When a tetragonal PdS(101)/cubic HfPdSn(110) stack is calculated with r2SCAN+rVV10 with HSE06 band edges, the VBM of PdS relative to HfPdSn is -0.72 eV and the CBM of PdS relative to HfPdSn is -0.42 eV.